{"formula": "Cs₃I₉Y₂", "sg": "P6₃/mmc, #194", "xc": "r2SCAN+rVV10", "electron DOS effective mass [m_0]": 0.85, "effective density of states in the conduction band at room temperature [per cm³]": 2e+19, "CB1–CB2 separation [eV]": 0.00, "hole effective mass mh* [m_0]": 1.8, "density-of-states mass md* for holes [m_0]": 2.1, "NV (300 K) [per cm³]": 7.4e+19}